{"compound": "ordered NaI0.8Cl0.2", "space_group": "#139", "method": "HSE", "computed minimum direct band gap [eV]": 4.78, "bandgap calculated with spin–orbit coupling (SOC) [eV]": 4.41, "computed direct band gap with SOC [eV]": 4.41}
{"compound": "MgCd2O3", "space_group": "#36", "method": "r2SCAN + spin-orbit coupling", "remark": "The undoped crystal's own electrons and holes change the coefficient by 10 μV/K or more up to 10¹⁸ per cm³ at 900 K, and the second set's often at heavier doping and lower temperature too. Those values hang on the gap, and on giving electrons and holes the same relaxation time. r2SCAN usually makes a gap too narrow. HSE06 gives these bands a gap of 2.27 eV", "undoped a-axis Seebeck coefficient at 900 K [μV K⁻¹]": -632, "Seebeck coefficient Sb of the undoped material at 900 K [μV K⁻¹]": -627, "c-axis Seebeck coefficient αc (undoped, T = 900 K) [μV K⁻¹]": -645}
{"compound": "TiZr5N5", "space_group": "C2/m", "method": "LDA", "electronic density of states near the Fermi level (within about 0.4 eV) [states/eV per atom]": 0.425}
{"compound": "PtNbSe4", "space_group": "#10", "system": "on the lattice of ZrNbSe4", "method": "rVV10", "lowest optical phonon frequency at Γ (imaginary shown as negative) [cm⁻¹]": -120.3}
{"compound": "YMgIn", "space_group": "#189", "method": "HSE06 + spin-orbit coupling", "number density of carriers of each sign without doping at 300 K [cm⁻³]": 2.9e+20, "number density of carriers of each sign without doping at 600 K [cm⁻³]": 3.2e+20, "number density of carriers of each sign without doping at 900 K [cm⁻³]": 3.8e+20}
{"compound": "Zr2RhPt", "space_group": "#38", "method": "r²SCAN", "heat of formation [eV atom⁻¹]": -1.03}
{"compound": "magnesium imide (MgNH)", "space_group": "#175", "system": "Si substitutional on N, site 6k at 0.08 0.35 0.5", "method": "r2SCAN with HSE06 band edges", "remark": "further charges may be stable", "zero-phonon line (ZPL) for hole capture at q = -1 [eV]": 2.85, "relaxation energy E_rel (hole capture, initial charge -1) [eV]": 0.85, "average vibrational quantum for hole capture by a center of charge -1 [meV]": 67, "lower limit of the Huang-Rhys parameter for hole capture at q = -1": 12.6, "photoluminescence peak energy for radiative recombination of a valence-band hole with the defect in charge state -1 [eV]": 2.00}
{"compound": "Ag12In3Sn", "space_group": "#123", "method": "r²SCAN", "density of states at the Fermi level with spin-orbit coupling [per eV per atom]": 0.30}
{"compound": "ThCr2Si2-type SrCo2Si2", "space_group": "I4/mmm", "method": "GGA-PBEsol", "lowest optical phonon frequency at Γ (imaginary shown as negative) [cm⁻¹]": 162.6}
{"compound": "HfRh5Zn2", "space_group": "#139", "method": "r²SCAN", "Fermi-level DOS projected onto Hf 5d orbitals (per eV per Hf atom)": 0.25, "Fermi-level DOS projected onto Rh 4d orbitals (per eV per Rh atom)": 0.54, "Fermi-level DOS projected onto Zn 3d orbitals (per eV per Zn atom)": 0.015}
{"compound": "CaMnNiP2", "space_group": "#119", "method": "r²SCAN", "EFG asymmetry parameter η at the Ni site": 0.00, "modulus of the nickel nuclear quadrupole coupling e²Qq/h [MHz]": 2.71, "Ni NQR frequency ν_NQR (highest line) [MHz]": 1.36, "main component Vzz of the EFG tensor at P [×10²¹ V/m²]": 6.37, "EFG asymmetry parameter η at the P site": 0.55}
{"compound": "ZrCr2–AlGaN2 (0001) interface", "method": "r2SCAN with HSE06 band edges", "remark": "this method failed its lab check", "barrier height ΦBn [eV]": 1.15, "barrier height ΦBp [eV]": 3.03}